Computed values

* Ga3Co8Mn4Ge (R-3m, rhombohedral): r2SCAN meta-GGA (remark: the magnetic order is undecided) net moment 18.07 μB/formula unit
* Zn5Te3S2 (I-4m2, tetragonal): r2SCAN+rVV10 net moment 0.00 μB/formula unit
* orthorhombic AlGdO3: PBE+D3 (remark: in its own antiferromagnetic order) net moment 0.00 μB/formula unit
* NaVF3 (Pnma): DFT (PBE) net moment 0.00 μB/formula unit
* RuMgSi (P4/nmm, tetragonal): r2SCAN meta-GGA net moment 0.00 μB/formula unit
* GaNi2Li (I4/mmm, tetragonal): r2SCAN meta-GGA net moment 0.00 μB/formula unit
* CoMo3Ge8 (C2/m, monoclinic): r2SCAN meta-GGA (remark: the magnetic order is undecided) net moment 0.00 μB/formula unit
* double perovskite MoFeSr2O6 (I4/m, tetragonal): DFT (PBE) net moment 4.0 μB/formula unit
* NaKS (Pnma, orthorhombic): r2SCAN+rVV10 net moment 0.00 μB/formula unit
* GaGe2Si4As (I-4): r2SCAN meta-GGA net moment 0.00 μB/formula unit
* Fe4ScSi8 (I4/mmm, tetragonal): r2SCAN meta-GGA (remark: the magnetic order is undecided) net moment 0.00 μB/formula unit
* Al9Pt5Ni4 (P-3m1, trigonal): DFT (PBE) net moment 0.00 μB/formula unit